Computed values

AlP (space group R-3m, #166) by PBEsol => volume of the conventional unit cell (hexagonal axes, Z = 6) 254.7 Å³